Calculated properties

- RaTiN2 [I-42d]: r²SCAN+rVV10 cell volume V 283.8 Å³, number of atoms in the cell 16
- AlFe2B2 [P4/mbm, no. 127]: PBE cell volume V 89.20 Å³, number of formula units Z 2
- Zn2Ca [Imma, no. 74]: rev-vdW-DF2 cell volume V 248.3 Å³, number of formula units Z 4
- GaAgSc [P-6m2, no. 187]: optB88-vdW cell volume V (Z = 1) 55.56 Å³
- InSCl [P21/m, no. 11]: HSE06+D3 cell volume V 169.0 Å³, number of atoms in the cell 6
- Zn4HgSe2STe2 [R3m, no. 160]: Stillinger-Weber (force field) cell volume V (hexagonal axes, 30 atoms) 757.5 Å³
- TeSe2 [C2, no. 5]: r²SCAN+D3(BJ) cell volume V 174.0 Å³, number of formula units Z 2
- Mo2HoSbO9 [C2/c, no. 15]: r²SCAN cell volume V (104 atoms) 1603 Å³
- PtHf2S4Se2 [Cm, no. 8]: rev-vdW-DF2 cell volume V (Z = 2) 388.5 Å³
- GaCuYMg [F-43m, no. 216]: PBEsol cell volume V (16 atoms) 296.9 Å³, volume per atom 18.55 Å³
- ZrO2 [Pca21, no. 29]: PBEsol cell volume V 134.8 Å³, number of formula units Z 4
- MgEuBaTe3 [Cmcm, no. 63]: r²SCAN+rVV10 cell volume V (24 atoms) 849.4 Å³
- ZnPtZr2 [P4mm, no. 99]: PBE cell volume V (Z = 1) 75.67 Å³, volume per atom 18.92 Å³
- Hf5Sb4 [I4/m, no. 87]: BEEF-vdW cell volume V (18 atoms) 449.9 Å³, volume per atom 25.00 Å³
- FeAs [P63/mmc, no. 194]: PET-OMat-S (machine-learned potential) (remark: not the ground state) cell volume V (Z = 2) 56.83 Å³
- SnHf2As3 [P-4m2, no. 115]: BEEF-vdW cell volume V 123.3 Å³, number of atoms in the cell 6
- WMoN2F2 [P-6m2]: PBE+D3(BJ) cell volume V 72.35 Å³, number of atoms in the cell 6
- NbBiSe4 [Pnna, no. 52]: PBEsol cell volume V 611.3 Å³, number of atoms in the cell 24
- In2Au2Ag2Ba3 [Cm, no. 8]: PBEsol cell volume V (Z = 2) 509.9 Å³
- TiHfSe4 [C2, no. 5]: r²SCAN+D3(BJ) cell volume V 1131 Å³, number of formula units Z 8
- GaPt3Ru3 [R-3m, no. 166]: r²SCAN cell volume V (hexagonal axes) 2406 Å³, number of atoms in the cell 168, volume per atom 14.32 Å³
- Sc4FeCo [P4/mmm]: PBEsol cell volume V (Z = 1) 109.0 Å³
- Ti2WHfO8 [Pm, no. 6]: SevenNet-0 (machine-learned potential) cell volume V (Z = 1) 139.5 Å³, volume per atom 11.62 Å³
- C5H3At2N [Fmm2]: BEEF-vdW cell volume V (Z = 4) 886.9 Å³, volume per atom 20.16 Å³